Computed values

Q: What does r²SCAN+rVV10 give for Pd₃Ta₄Te₁₆ [C2/m]?
A: The nearest neighbours (Ta–Te) is 2.65 Å and the nearest neighbours (Pd–Te) is 2.68 Å.

Q: What does r²SCAN give for Ti2Fe2CoRhGa2 [P-4m2]?
A: The nearest neighbours (Co–Ga) is 2.51 Å, the nearest neighbours (Fe–Ga) is 2.51 Å, the nearest neighbours (Ti–Fe) is 2.51 Å and the nearest neighbours (Ti–Rh) is 2.55 Å.

Task: estimate the r²SCAN result for NpO₆PrRb₂ [Fm-3m].
Answer: nearest neighbours (Np–O) 2.02 Å, nearest neighbours (Pr–O) 2.39 Å and nearest neighbours (Rb–O) 3.12 Å

Task: estimate the r²SCAN result for Sc₃Ti [Pmm2].
Answer: nearest neighbours (Sc–Ti) 3.13 Å and nearest neighbours (Sc–Sc) 3.14 Å

Task: estimate the r²SCAN+U+rVV10 result for CrF₃·2H₂O [P2₁/c].
Answer: nearest neighbours (O–H) 0.99 Å, nearest neighbours (H–F) 1.60 Å and nearest neighbours (Cr–F) 1.89 Å

Q: What does r²SCAN+rVV10 give for BaMgSbF [P4/nmm]?
A: The nearest neighbours (Ba–F) is 2.66 Å and the nearest neighbours (Mg–Sb) is 2.87 Å.

Q: What does r²SCAN+U give for CeO₁₄P₅ [Pmna]?
A: The nearest neighbours (P–O) is 1.46 Å and the nearest neighbours (Ce–O) is 2.44 Å.

Task: estimate the r²SCAN+rVV10 result for Na₂NbTaTe₄ [P-6m2].
Answer: nearest neighbours (Ta–Te) 2.80 Å, nearest neighbours (Nb–Te) 2.81 Å and nearest neighbours (Na–Te) 3.14 Å

Q: What does r²SCAN+U+rVV10 give for AgFeBrCl3 [P1]?
A: The nearest neighbours (Fe–Cl) is 2.21 Å, the nearest neighbours (Fe–Br) is 2.36 Å and the nearest neighbours (Ag–Cl) is 2.54 Å.

Task: estimate the r²SCAN result for GeMnNiRh [I-4m2].
Answer: nearest neighbours (Mn–Ni) 2.59 Å, nearest neighbours (Mn–Rh) 2.59 Å and nearest neighbours (Ni–Ge) 2.59 Å

Task: estimate the r²SCAN result for CaGe₃Pt₂ [C2/m].
Answer: nearest neighbours (Pt–Ge) 2.46 Å, nearest neighbours (Ca–Ge) 3.11 Å and nearest neighbours (Ca–Pt) 3.14 Å

Q: What does r²SCAN give for TiGaAl2 [I4/mmm]?
A: The nearest neighbours (Al–Al) is 2.68 Å and the nearest neighbours (Ti–Ga) is 2.68 Å.

Task: estimate the r²SCAN+rVV10 result for MnPa₂S₆Tl₂ [C2/m].
Answer: nearest neighbours (Mn–S) 2.61 Å, nearest neighbours (Pa–S) 2.73 Å and nearest neighbours (Tl–S) 3.20 Å

Task: estimate the r²SCAN+rVV10 result for Sr2Au4SnSb3 [P-4m2].
Answer: nearest neighbours (Au–Sb) 2.65 Å, nearest neighbours (Au–Sn) 2.82 Å and nearest neighbours (Sr–Sb) 3.54 Å

Q: What does r²SCAN give for Eu₃O₁₀Re₂ [C2/m]?
A: The nearest neighbours (Re–O) is 1.83 Å and the nearest neighbours (Eu–O) is 2.35 Å.

Q: What does r²SCAN give for TiO(SeO4) [C2/c]?
A: The nearest neighbours (Se–O) is 1.61 Å and the nearest neighbours (Ti–O) is 1.77 Å.

Task: estimate the r²SCAN result for BaCu2Se2 [Fddd].
Answer: nearest neighbours (Cu–Se) 2.48 Å and nearest neighbours (Ba–Se) 3.26 Å

Q: What does r²SCAN+rVV10 give for Br₅Cs₂P [I4mm]?
A: The nearest neighbours (P–Br) is 2.26 Å and the nearest neighbours (Cs–Br) is 3.69 Å.

Task: estimate the r²SCAN result for HfNbNi2Si4 [P4mm].
Answer: nearest neighbours (Ni–Si) 2.27 Å, nearest neighbours (Si–Si) 2.54 Å, nearest neighbours (Nb–Si) 2.68 Å and nearest neighbours (Hf–Si) 2.73 Å

Task: estimate the r²SCAN result for CoRhPd4 [C2/m].
Answer: nearest neighbours (Co–Co) 2.57 Å, nearest neighbours (Co–Pd) 2.60 Å, nearest neighbours (Pd–Pd) 2.65 Å and nearest neighbours (Rh–Pd) 2.72 Å

Task: estimate the r²SCAN result for ordered NaBr₀.₅Cl₀.₅ [R-3m].
Answer: nearest neighbours (Na–Cl) 2.84 Å and nearest neighbours (Na–Br) 2.94 Å

Task: estimate the r²SCAN result for SmCo2In [Pmma].
Answer: nearest neighbours (Co–Co) 2.44 Å, nearest neighbours (Sm–Co) 2.75 Å and nearest neighbours (Co–In) 2.81 Å

Q: What does r²SCAN give for Sc5Ga4Al [P4/mmm]?
A: The nearest neighbours (Sc–Ga) is 2.88 Å and the nearest neighbours (Sc–Al) is 2.92 Å.

Q: What does r²SCAN+U give for KMnF₄·H₂O [C2/c]?
A: The nearest neighbours (O–H) is 0.98 Å, the nearest neighbours (H–F) is 1.69 Å, the nearest neighbours (Mn–F) is 1.80 Å and the nearest neighbours (K–F) is 2.67 Å.

Task: estimate the r²SCAN result for PScTi₂ [Cmcm].
Answer: nearest neighbours (Ti–P) 2.52 Å and nearest neighbours (Sc–P) 2.74 Å

Task: estimate the r²SCAN result for MnPd₄Ti₃ [P4/mmm].
Answer: nearest neighbours (Ti–Pd) 2.61 Å and nearest neighbours (Ti–Mn) 2.76 Å

Q: What does r²SCAN+rVV10 give for Cl₁₀PU [P-1]?
A: The nearest neighbours (P–Cl) is 1.94 Å and the nearest neighbours (U–Cl) is 2.51 Å.

Task: estimate the r²SCAN result for AlIrRhSc [F-43m].
Answer: nearest neighbours (Rh–Al) 2.68 Å, nearest neighbours (Sc–Ir) 2.68 Å and nearest neighbours (Sc–Rh) 2.68 Å

Task: estimate the r²SCAN result for TiTaZn4 [Pmmm].
Answer: nearest neighbours (Zn–Zn) 2.42 Å, nearest neighbours (Ti–Zn) 2.83 Å and nearest neighbours (Ta–Zn) 2.84 Å

Q: What does r²SCAN+U+rVV10 give for MoO₂ [R3m]?
A: The nearest neighbours (Mo–O) is 2.02 Å.

Q: What does r²SCAN give for Cl₂Cu₃O₄Sr₂ [I4/mmm]?
A: The nearest neighbours (Cu–O) is 1.92 Å, the nearest neighbours (Sr–O) is 2.60 Å and the nearest neighbours (Sr–Cl) is 3.07 Å.

Task: estimate the r²SCAN result for Ru₂Sc₇Te₂ [Imm2].
Answer: nearest neighbours (Sc–Ru) 2.62 Å and nearest neighbours (Sc–Te) 2.91 Å